Computed values

GaScY₂ (P4/mmm, No. 123) was studied in r2SCAN, where its total spin moment per formula unit equals 0.00 μB.

Within r2SCAN, Ir₅NiCr₂ (I4/mmm, No. 139) (remark: another spin order may be lower) is found to have a total magnetic moment of 2.97 μB/formula unit.

β-Al₂Ca₃N₄ was studied in r²SCAN+rVV10, where its total magnetic moment equals 0.00 μB per formula unit.

Within r2SCAN, In₁₅PtIr₃₂B₃₂ (C2/m, No. 12) is found to have a total spin moment of 0.00 μB/formula unit.

InCuTeS (Cc, No. 9) was studied in r²SCAN+rVV10, where its total magnetic moment equals 0.00 μB per formula unit.

La₃SrTe₄ (Cmmm, No. 65) was studied in r²SCAN+rVV10, where its magnetic moment equals 0.00 μB/formula unit.

VBO₄ (I-4, No. 82) was studied in r²SCAN+rVV10, where its magnetic moment equals 0.00 μB per formula unit.

Within r2SCAN, Ni₄CeB (P6/mmm, No. 191) is found to have a magnetic moment of 0.00 μB per formula unit.

MnNaH₃ (Pm-3m, No. 221) was studied in r2SCAN, where its net moment per formula unit equals 4.06 μB.

AuCuRb₂I₆ (C2/m, No. 12) was studied in HSEsol, where its total magnetic moment equals 0.00 μB/formula unit.

Within r2SCAN, YCu3Te3 (R-3) is found to have a net moment per formula unit of 0.00 μB.

NaLi2MoO4 (P-42c) was studied in HSE06 (remark: another spin order may be lower), where its M_tot equals 1.00 μB per formula unit.